Calculated properties

| Crystal | Method | Remark | Result |
|---|---|---|---|
| CaI2/In2Se3-tet vdW heterojunction | r2SCAN+rVV10 with HSE06 band edges | this method failed a lab check: barrier for holes | valence band offset (In2Se3-tet relative to CaI2) 1.60 eV |
| Sb2Te3/GaSe vdW heterojunction | r2SCAN+rVV10 with HSE06 band edges | this method failed a lab check: barrier for holes | valence band offset (GaSe relative to Sb2Te3) -1.18 eV |
| MgI2/ZrS3 vdW heterojunction | r2SCAN+rVV10 with HSE06 band edges | this method failed a lab check: barrier for holes | valence band offset (ZrS3 relative to MgI2) 0.124 eV |
| WS2/MoSeS vdW heterojunction | r2SCAN+rVV10 with HSE06 band edges | this method failed a lab check: barrier for holes | valence band offset (MoSeS relative to WS2) -0.445 eV |
| phosphorene/WSTe vdW heterojunction | r2SCAN+rVV10 with HSE06 band edges | this method failed a lab check: barrier for holes | valence band offset (WSTe relative to phosphorene) 0.692 eV |